Y2ZnIn3 (Cm, no. 8)
functional: DFT-r2SCAN
volume of the unit cell: 286.8 Å³
number of atoms in the cell: 12

ScInN (Pmmn, no. 59)
functional: DFT-r2SCAN
unit cell volume (Z = 16): 796.3 Å³

δ-NbN
functional: DFT-r2SCAN
cell volume V (8 atoms): 85.55 Å³
volume per atom: 10.69 Å³

Hf10SnO21 (P-1, no. 2)
functional: DFT-r2SCAN
unit cell volume (Z = 2): 773.1 Å³
volume per atom: 12.08 Å³

PdSn (Pnma, no. 62)
functional: PET-OMat-S (machine-learned potential)
unit-cell volume: 159.3 Å³
number of formula units Z: 4

La2AgAu4Al3 (P-4m2)
functional: DFT-r2SCAN
volume of the unit cell (10 atoms): 213.2 Å³

BaLaIn2 (P4/mmm, no. 123)
functional: DFT-r2SCAN
unit cell volume: 139.0 Å³
number of formula units Z: 1

Mo3Co (Cmmm, no. 65)
functional: SevenNet-l3i5 (machine-learned potential)
volume of the conventional unit cell (Z = 2): 117.3 Å³

Mn2CoBe3 (P63/mmc)
functional: DFT-r2SCAN
unit-cell volume: 118.3 Å³
number of atoms in the cell: 12
volume per atom: 9.860 Å³

Sc2BCl2 (P-3m1, no. 164)
functional: r2SCAN+rVV10
unit cell volume (Z = 1): 95.25 Å³

RuCuAl3 (P3m1, no. 156)
functional: DFT-r2SCAN
volume of the conventional unit cell: 75.60 Å³
number of formula units Z: 1
volume per atom: 15.12 Å³

BaMnNiSb2 (F222, no. 22)
functional: DFT-HSE06
remark: doubtful: it relaxed to a cell whose proportions differ from the given one's by over 8%
cell volume (Z = 4): 527.5 Å³
volume per atom: 26.38 Å³

Cu4Ga3FeS8 (C2, no. 5)
functional: MACE-MPA-0 (machine-learned potential)
volume of the unit cell (32 atoms): 608.7 Å³

Ag2CuO2 (R-3m, no. 166)
functional: RPBE
cell volume (hexagonal axes): 196.5 Å³
number of formula units Z: 3

Ba2Cu2Cd2Te5 (C2/m, no. 12)
functional: DFT-r2SCAN
cell volume V (Z = 2): 699.4 Å³

ZrCl2I2 (C2/c, no. 15)
functional: rev-vdW-DF2
cell volume (20 atoms): 686.8 Å³
volume per atom: 34.34 Å³

YCoSn (Pnma, no. 62)
functional: DFT-r2SCAN
unit cell volume: 252.8 Å³
number of formula units Z: 4

rocksalt SnSe
functional: DFT-r2SCAN
unit cell volume (8 atoms): 216.9 Å³

Ta3Rh (Pm-3n, no. 223)
functional: r2SCAN-L
volume of the conventional unit cell (Z = 2): 137.3 Å³
volume per atom: 17.16 Å³

ZrFeCo4 (F-43m, no. 216)
functional: DFT (LDA)
volume of the conventional unit cell: 283.0 Å³
number of atoms in the cell: 24

Ga2GeO5 (P21/c, no. 14)
functional: r2SCAN+rVV10
cell volume V: 388.5 Å³
number of atoms in the cell: 32

Rb2SrPbBr6 (P21/c, no. 14)
functional: r2SCAN+rVV10
conventional cell volume: 742.2 Å³
number of formula units Z: 2

NaNdGa4Se8 (Fddd, no. 70)
functional: r2SCAN+rVV10
unit cell volume: 5622 Å³
number of atoms in the cell: 224

In3TeF7 (Cm)
functional: SevenNet-0+D3(BJ) (machine-learned potential)
volume of the unit cell (22 atoms): 510.2 Å³